Calculated properties

HSE06 hybrid DFT run on triclinic CaCo2O8P2 in P-1 finished: calculated least direct gap = 5.10 eV
r2SCAN meta-GGA run on Ti2Te2S in P21/m finished: net spin moment (with spin-orbit coupling) = 0.28 μB per formula unit
r²SCAN+U run on rhombohedral Br4FPu2 in R-3m finished: plasma frequency = 0.33 eV, rms Fermi velocity = 0.25 ×10⁵ m/s, resistivity times mean free path = 130 ×10⁻¹⁶ Ω m², lowest plasma frequency = 0.30 eV, highest plasma frequency = 0.35 eV, resistivity times mean free path along best axis = 125 ×10⁻¹⁶ Ω m²
r2SCAN meta-GGA run on monoclinic Mo4V5W2 in C2/m finished: plasma frequency = 6.04 eV, rms Fermi velocity = 5.41 ×10⁵ m/s, resistivity times mean free path = 8.10 ×10⁻¹⁶ Ω m², lowest plasma frequency = 5.41 eV, highest plasma frequency = 6.82 eV, resistivity times mean free path along best axis = 6.46 ×10⁻¹⁶ Ω m²
MACE-MPA-0 (machine-learned potential) run on tetragonal Au2Cu2SbSn in I4mm finished: lowest optical phonon at the zone centre (negative if imaginary) = 28.43 cm⁻¹
r2SCAN meta-GGA run on TiMo4Al in C2/m finished: mean Bader basin volume (Ti) = 10.3 Å³, mean Bader basin volume (Mo) = 18.0 Å³, mean Bader basin volume (Al) = 11.3 Å³
r²SCAN+U run on monoclinic Mg2Mn3O8 in C2/m finished: bulk modulus = 140 GPa
an optimally tuned hybrid run on orthorhombic AlP in Pbam finished: calculated band gap = 2.00 eV; vs expt.: AlP (zincblende, F-43m): band gap 2.41 eV (300 K, indirect)
r2SCAN meta-GGA run on monoclinic Ga10O20PdSr3 in C2/m finished: mean Bader basin volume (Sr) = 18.2 Å³, mean Bader basin volume (Pd) = 10.8 Å³, mean Bader basin volume (Ga) = 8.4 Å³, mean Bader basin volume (O) = 14.5 Å³
r2SCAN meta-GGA run on trigonal Al2As2InN in P3m1, under biaxial strain of -1.5% in the (0001) plane finished: energy relative to the unstrained cell = 5.560 meV/atom, mean in-plane stress, positive in tension = -2.946 GPa
r²SCAN+U shifted to the HSE06 gap run on orthorhombic AlF6KV in Imma finished: refractive index at long wavelengths = 1.42, electronic permittivity = 2.01, refractive index at 589 nm = 1.43, birefringence at long wavelengths = 0.016, birefringence at 589 nm = 0.019, Abbe number = 80
HSE06 hybrid DFT run on Mg3BN3 in P4/mmm finished: energy of the cheapest swap of two unlike atoms = 2.54 eV
r²SCAN+rVV10 run on orthorhombic I2Sr in Pnma, for T = 300 K finished: lattice thermal conductivity within one 100 nm grain (a) = 0.64 W/(m K), lattice thermal conductivity within one 100 nm grain (b) = 0.77 W/(m K), lattice thermal conductivity within one 100 nm grain (c) = 0.77 W/(m K)
vdW-DF-cx run on tetragonal Ag2CaInS4 in I-42m finished: lowest optical phonon at the zone centre (negative if imaginary) = 45.64 cm⁻¹
r²SCAN+rVV10 run on monoclinic C9H7NO4Zn in C2/c finished: gap slope with pressure = -44.8 meV/GPa, calculated gap slope with log volume = 1.35 eV, calculated least direct gap slope with log volume = 1.30 eV, hydrostatic bulk modulus = 30.3 GPa
r²SCANh run on tetragonal AlCuGeTe4 in I-4 finished: calculated least direct gap = 1.43 eV, density = 5.39 g/cm³